DFT results

W-Ir-Al compound W₄IrAl₂ (space group I4/mmm, tetragonal), gap: HSE06, wavelength: 365, period: 100, width: 30, height: 150 by r²SCAN, with independent particles -> film refractive index at 365 nm 3.02, k_film(365 nm) 3.13
iron aluminum silicide Fe₅Al₄Si (space group R-3m, rhombohedral), gap: HSE06, wavelength: 365, period: 100, width: 30, height: 150 by r²SCAN, with independent particles -> film refractive index at 365 nm 1.94, k_film(365 nm) 2.05